According to r2SCAN with hybrid band edges, the ML MoS2–a-Ta0.8Nb0.2O1.52N0.65 interface (remark: a learned potential made the glass; this method failed its lab check) has a CBO (Ta0.8Nb0.2O1.52N0.65 − MoS2) of 0.465 eV and a VBO (MoS2 − Ta0.8Nb0.2O1.52N0.65) of 1.091 eV.

According to DFT-HSE06, TlPdF3 (thallium palladium fluoride) [Pm-3m] has a density of states within about 0.4 eV of the Fermi energy of 0.230 states/eV per atom.

According to r2SCAN+rVV10, NaTlMgBr6 (sodium thallium magnesium bromide) [P-31c] has a nearest-neighbour Mg–Br distance of 2.67 Å, a nearest-neighbour Tl–Br distance of 2.76 Å and a nearest-neighbour Na–Br distance of 2.95 Å.

At the DFT-r2SCAN level, Ca3Pt3Si (calcium platinum silicide) [C2/m] shows an abs. cross section per particle volume (small sphere in water, 400–700 nm) of 22 μm²/μm³ and an abs. cross section per particle volume (small sphere in water, 700–1350 nm) of 6.7 μm²/μm³.

According to DFT-r2SCAN, the La-Pt-Zn-Sn compound La2Pt3ZnSn4 [P-4m2] has a formation energy of -0.90 eV per atom.

At the DFT-r2SCAN level, BaSrIr2N2 [P-4m2] shows a stiffness coefficient c11 of 360 GPa, a stiffness coefficient c12 of 43.5 GPa, a stiffness coefficient c13 of 51.9 GPa, a stiffness coefficient c33 of 134 GPa, a stiffness coefficient c44 of 32.4 GPa and a stiffness coefficient c66 of 25.9 GPa.

According to DFT-r2SCAN, NiRhAs4 (nickel rhodium arsenide) [P21/c] has a (ρλ)_max (worst transport axis) of 27.7 ×10⁻¹⁶ Ω m².

At the DFT-r2SCAN level, the (201) face of Mn2CoB2 (manganese cobalt boride) [P4/mbm] shows an E_surf of 2.65 J m-2.